According to r2SCAN, Cd₃BeS₄ [I-42m, tetragonal] has a rms displacement along one axis at 0 K (Cd) of 0.045 Å, a rms displacement along one axis at 0 K (Be) of 0.070 Å and a rms displacement along one axis at 0 K (S) of 0.051 Å.
According to LDA, the (10-11) surface of Co5Te6 [R-3] (16.2 Å film) (remark: doubtful: it includes the strain energy of another functional's geometry) has a surface energy of 0.8 J/m².
At the r²SCAN+rVV10 with HSE06 band edges level, Zn₂SiO₄(11-20) contacted by hexagonal NbN(10-10) (remark: this method failed a lab check: a barrier's change between two metals on one substrate) shows an electron barrier of 1.60 eV and a hole barrier of 3.26 eV.
At the r2SCAN level, a (211) slab of Ta₂NbOs [Fm-3m, cubic] shows a work function of 4.0 eV.